DFT results

Crystal, Space group, Method, Bulk modulus [GPa]
Na(CH4ON2)Cl·H2O, C2, r2SCAN+rVV10, 20